PtIn6Ga2O8 [Fm-3m] was studied in DFT-r2SCAN, where its temperature coefficient of the valence band edge at 300 K (fixed lattice) equals 0.52 meV/K, its zero-point renormalization of the valence band maximum at fixed lattice parameters equals 243 meV and its electron–phonon renormalisation of the valence band maximum at 300 K with fixed lattice parameters equals 360 meV.